DFT results

Crystal, Symmetry, Case, Theory, Remark, Result, experimental value
Si(110) with a Fe overlayer, -, -, r²SCAN with HSE06 band edges, -, Φ_Bn 0.47 eV; Φ_Bp 0.65 eV, "Fe on Si: Schottky barrier for electrons = 0.63 eV (single crystal, (111) face, zero-bias barrier, vacuum-cleaved surface, J/V and photoelectric)"
BaMg₃Ir, Pm3̄m, -, r2SCAN, -, C11 107 GPa; C12 19.8 GPa; C44 11.1 GPa, -
α-AgCuPO₄, -, -, r2SCAN, -, zz component of the Ag electric-field-gradient tensor in its principal axis system -7.24 ×10²¹ V/m²; silver electric field gradient (EFG) asymmetry parameter 0.80; zz component of the Cu electric-field-gradient tensor in its principal axis system -12.4 ×10²¹ V/m²; copper electric field gradient (EFG) asymmetry parameter 0.35; Cu quadrupolar coupling constant C_Q (absolute value) 66.0 MHz; highest NQR transition frequency for Cu 33.6 MHz, -
CoGa₂Se₄, I4̄, -, r²SCAN shifted to the HSE06 gap, -, refractive index for 589 nm light polarised normal to the c axis 2.77; RI at 589 nm (along c) 2.72, -
Y₅Sb₄Te, I4/mmm, -, r²SCAN+rVV10, -, zz component of the Te electric-field-gradient tensor in its principal axis system -1.24 ×10²¹ V/m²; tellurium electric field gradient (EFG) asymmetry parameter 0.00, -
MnPd₂Au₉, P4/mmm, -, r2SCAN, -, 3d-projected local density of states at the Fermi level per eV per manganese atom 0.23; 4d-projected local density of states at the Fermi level per eV per palladium atom 0.22; 5d-projected local density of states at the Fermi level per eV per gold atom 0.11, -
CaMgSe₂, Amm2, -, r2SCAN, -, effective mass of electrons 0.27 m0, -
NbNi, Pmma, -, HSE06, without LO-TO splitting, highest Γ-point phonon frequency 250 cm^-1, -
Mg3CuNi2In3, P-62m, -, PBEsol, -, incompressibility 82 GPa, -
YCoAl₅, P4/mmm, -, PBEsol, without LO-TO splitting, highest Γ-point phonon frequency 388 cm^-1, -
Ti₃Fe₃Ir₃Ga₂Ge, Imm2, "double counting: fixed, bands: pbesol, kelvin: 600", PBEsol+DMFT at 600 K with a fixed double counting, -, "DMFT magnetic-ion character of the band-edge states (lesser of the two edge values, 0 if there is no gap or a broad band defines it) 0.00 %", -
CeHf₃O₈, P1̄, -, r2SCAN, -, temperature derivative of the conduction band minimum energy at room temperature without thermal expansion -0.04 meV/K; zero-point renormalization of the conduction band minimum at fixed lattice parameters -768 meV; electron–phonon renormalisation of the conduction band minimum at room temperature with fixed lattice parameters -766 meV, -